Computed values

Ag2Se in Cmce; PBEsol; unit cell volume: 234.8 Å³; number of atoms in the cell: 12
Ti3ZrRu4 in Pmmm; LDA; volume of the unit cell: 116.3 Å³; number of atoms in the cell: 8; volume per atom: 14.54 Å³
wurtzite zinc(II) oxide in P63mc; PET-OMAD-S (machine-learned potential); unit cell volume: 47.24 Å³; number of formula units Z: 2
chalcopyrite AGSe; RPBE; volume of the unit cell: 429.9 Å³; number of atoms in the cell: 16
BaSr4O5 in C2/m; rigid-ion Morse (force field); volume of the conventional unit cell: 354.8 Å³; number of atoms in the cell: 20
FeOCl-type hafnium nitride chloride; r²SCAN+D4; unit cell volume (Z = 2): 117.3 Å³
RbNaAg2Se2 in P-3m1; r²SCAN+rVV10; volume of the unit cell: 148.8 Å³; number of formula units Z: 1; volume per atom: 24.80 Å³
AlAsO4 (aluminium arsenate) in I-4; PET-OMAD-S (machine-learned potential); volume of the unit cell: 198.2 Å³; number of atoms in the cell: 12; volume per atom: 16.52 Å³
Cu3Ga in Pm-3m; HSE06; unit-cell volume (Z = 1): 50.33 Å³
La2Co2Br in P-6m2; r2SCAN; volume of the unit cell (Z = 1): 124.4 Å³
IrCo3Ru in R3m; PBEsol; unit cell volume (hexagonal axes): 178.1 Å³; number of atoms in the cell: 15
AuSnSb in F-43m; AM05; unit cell volume: 304.5 Å³; number of formula units Z: 4
C5H13Cl3N2Zn in P21; rVV10; conventional cell volume: 514.2 Å³; number of formula units Z: 2
Ir2C in Pnnm; r²SCAN+rVV10; unit cell volume: 71.78 Å³; number of atoms in the cell: 6
Ga4AlN2P3 in R3m; r2SCAN; unit-cell volume (hexagonal axes, 30 atoms): 496.0 Å³
K2NiOsO6 in Fm-3m; r2SCAN; unit-cell volume (40 atoms): 476.4 Å³; volume per atom: 11.91 Å³
Ag4Sn in I4/m; SevenNet-l3i5 (machine-learned potential); volume of the unit cell (Z = 2): 192.1 Å³
CuRh2N2Cl2 in R3m; PBEsol; unit cell volume (hexagonal axes, Z = 6): 574.8 Å³; volume per atom: 13.69 Å³
Cd4SSe3 in Pmm2; PET-OMat-S+D3(BJ) (machine-learned potential); unit cell volume: 222.2 Å³; number of formula units Z: 1
wurtzite GaAs in P63mc; PBE; unit cell volume (Z = 2): 95.02 Å³
Cd5Se4Te in Immm; PBEsol; unit cell volume: 467.3 Å³; number of formula units Z: 2
NbSn2TeS3Se2 in Cm; r²SCAN+D3(BJ); unit-cell volume: 451.3 Å³; number of formula units Z: 2
B2PSb in P3m1; PBE; unit-cell volume: 59.89 Å³; number of formula units Z: 1
MgCdGe2O6 in R3; PET-OMAD-S (machine-learned potential); cell volume (hexagonal axes): 316.3 Å³; number of formula units Z: 3